First-principles data

At the strained cells' levels (r²SCAN, without spin-orbit coupling) level, PbGeS2 in P21/c (temperature: 600, bands: hse06, carriers: electrons, doping: 19) shows a CBM deformation potential E_def of 3.6 eV. At the strained cells' levels (r²SCAN, without spin-orbit coupling) level, GaGe2SbTe6 in R3 (temperature: 600, bands: hse06, carriers: electrons, doping: 19) shows a CBM deformation potential E_def of 0.5 eV.